tetragonal Ta3W2Ru in P4/mmm, tetragonal by r2SCAN -> volume per atom 16.5 Å^3/atom
orthorhombic CuMnIrS4 in Imma, orthorhombic by r2SCAN -> modulus of rigidity (G) 45.3 GPa, modulus of elasticity 119 GPa, Poisson's ratio 0.31, ρ 6.14 g/cm3, inverse volume compressibility 102 GPa, Ranganathan–Ostoja-Starzewski anisotropy index 0.09
trigonal CaMg2P2 in P-3m1, trigonal by r2SCAN -> volume per atom 21.5 Å^3/atom
trigonal Li3InAg2At6 in P31m, trigonal by DD-RSH-CAM -> calculated Eg^dir 3.786 eV
trigonal YIn2(BO3)3 in P-3c1, trigonal by r2SCAN -> ρ 5.01 g/cm3, formation energy ΔEcp relative to the most competing phases 8 meV per atom, cohesive energy (E_coh) 6.15 eV atom⁻¹
BaRh2Ga9 in P6/mmm by r2SCAN -> ⟨V_Bader⟩(Ba) 27.2 Å3, ⟨V_Bader⟩(Rh) 19.0 Å3, ⟨V_Bader⟩(Ga) 18.0 Å3
orthorhombic monosodium cyanamide (NaCN2H) in Pbcm, orthorhombic by r2SCAN -> formation energy relative to the convex hull 41 meV per atom, cohesive energy (E_coh) 4.47 eV atom⁻¹, ρ 1.84 g/cm3
hcp elemental iron in P63/mmc, hexagonal, (11-20) plane strained biaxially by +1.5% by PBEsol (remark: without LO-TO splitting) -> highest Γ-point phonon frequency 312 cm^-1